{"formula": "Rb4ClBr3", "sg": "Pm-3m", "xc": "PET-MAD-S 1.6 (machine-learned potential)", "unit cell volume (8 atoms) [Å³]": 323.3}
{"formula": "La2NiCuO6", "sg": "R-3, No. 148", "xc": "PET-OMat-S (machine-learned potential)", "unit cell volume (hexagonal axes) [Å³]": 355.7, "number of atoms in the cell": 30, "volume per atom [Å³]": 11.86}
{"formula": "CaScCu2Pb2", "sg": "P-3m1, No. 164", "xc": "r2SCAN", "unit cell volume (6 atoms) [Å³]": 133.1}
{"formula": "Cs2VI5Br", "sg": "I4mm, No. 107", "xc": "r2SCAN", "unit cell volume [Å³]": 757.6, "number of atoms in the cell": 18}
{"formula": "karrooite (MgTi2O5)", "sg": "Cmcm, No. 63", "xc": "rigid-ion Morse (force field)", "unit cell volume [Å³]": 372.8, "number of formula units Z": 4}
{"formula": "In2Al2PAs3", "sg": "Cmm2, No. 35", "xc": "LDA", "unit cell volume [Å³]": 383.6, "number of formula units Z": 2, "volume per atom [Å³]": 23.98}
{"formula": "Mo2RuCo", "sg": "P4/mmm, No. 123", "xc": "r2SCAN+rVV10", "unit cell volume [Å³]": 54.37, "number of atoms in the cell": 4}
{"formula": "Co8(AsPO7)(P2O7)3", "sg": "P1", "xc": "r2SCAN+U", "unit cell volume (Z = 1) [Å³]": 493.2, "volume per atom [Å³]": 11.21}
{"formula": "TiO2", "sg": "Cmc21, No. 36", "xc": "PBEsol", "unit cell volume (Z = 8) [Å³]": 577.0}
{"formula": "antiferroelectric NaCN", "sg": "Pmmn, No. 59", "xc": "r2SCAN", "unit cell volume [Å³]": 94.38, "number of formula units Z": 2}
{"formula": "Al2PbSnO6", "sg": "P4/mmm, No. 123", "xc": "PBEsol", "unit cell volume (10 atoms) [Å³]": 136.3}
{"formula": "Mg4SeO3", "sg": "Pm-3m, No. 221", "xc": "HSE06", "unit cell volume [Å³]": 99.75, "number of atoms in the cell": 8}
{"formula": "Cd4SSeTe2", "sg": "Pm, No. 6", "xc": "rev-vdW-DF2", "unit cell volume [Å³]": 203.6, "number of atoms in the cell": 8}
{"formula": "VMnFeMg", "sg": "F-43m", "xc": "r2SCAN", "remark": "doubtful", "unit cell volume [Å³]": 239.2, "number of formula units Z": 4}
{"formula": "Fr2SnAs2S6", "sg": "P-3m1, No. 164", "xc": "r2SCAN+rVV10", "unit cell volume (11 atoms) [Å³]": 318.9, "volume per atom [Å³]": 28.99}
{"formula": "Ca2ZrPbO6", "sg": "R3, No. 146", "xc": "r2SCAN", "unit cell volume (hexagonal axes, Z = 3) [Å³]": 409.9, "volume per atom [Å³]": 13.66}
{"formula": "YLuAgO2", "sg": "I4mm, No. 107", "xc": "PBEsol", "unit cell volume (Z = 2) [Å³]": 171.0}
{"formula": "Ca3BN3", "sg": "P4/mmm, No. 123", "xc": "PBEsol", "unit cell volume [Å³]": 100.3, "number of formula units Z": 1}
{"formula": "PbSn4S5", "sg": "R-3m, No. 166", "xc": "vdW-DF2", "unit cell volume (hexagonal axes, Z = 3) [Å³]": 841.5, "volume per atom [Å³]": 28.05}
{"formula": "CaPtGa2", "sg": "Cmcm, No. 63", "xc": "SevenNet-0 (machine-learned potential)", "unit cell volume [Å³]": 312.3, "number of formula units Z": 4}
{"formula": "BaAc3Cu2N4", "sg": "Amm2, No. 38", "xc": "r2SCAN", "unit cell volume (Z = 2) [Å³]": 393.8}
{"formula": "PdSe", "sg": "P63/mmc, No. 194", "xc": "PBEsol", "unit cell volume [Å³]": 71.51, "number of formula units Z": 2}
{"formula": "Ag2CuAu2", "sg": "I4mm, No. 107", "xc": "r2SCAN", "unit cell volume [Å³]": 162.2, "number of atoms in the cell": 10, "volume per atom [Å³]": 16.22}
{"formula": "Lu6AgC2Bi", "sg": "R-3m, No. 166", "xc": "r2SCAN", "unit cell volume (hexagonal axes, 60 atoms) [Å³]": 1283, "volume per atom [Å³]": 21.39}
{"formula": "zircon-type ScVO4", "xc": "PBEsol", "unit cell volume [Å³]": 278.4, "number of atoms in the cell": 24}
{"formula": "MgZnO2", "sg": "R3m, No. 160", "xc": "PET-MAD-S 1.6 (machine-learned potential)", "unit cell volume (hexagonal axes) [Å³]": 141.7, "number of formula units Z": 3}
{"formula": "Y2PdAuAl4", "sg": "Amm2", "xc": "PET-MAD-S 1.6 (machine-learned potential)", "unit cell volume [Å³]": 306.2, "number of atoms in the cell": 16, "volume per atom [Å³]": 19.14}
{"formula": "Sr3EuSn12O16", "sg": "P-6, No. 174", "xc": "r2SCAN", "unit cell volume (Z = 1) [Å³]": 579.2}
{"formula": "K2SrHgSb2", "sg": "Pmc21", "xc": "r2SCAN+rVV10", "unit cell volume (Z = 2) [Å³]": 395.8}
{"formula": "Nb6MoW3", "sg": "Amm2", "xc": "PET-OMAD-S (machine-learned potential)", "unit cell volume [Å³]": 333.9, "number of formula units Z": 2}
{"formula": "Ba6ZrS8", "sg": "Fm-3m", "xc": "r2SCAN", "unit cell volume (Z = 4) [Å³]": 1992}
{"formula": "NiBe3O", "sg": "P-4m2, No. 115", "xc": "r2SCAN", "unit cell volume (10 atoms) [Å³]": 80.90}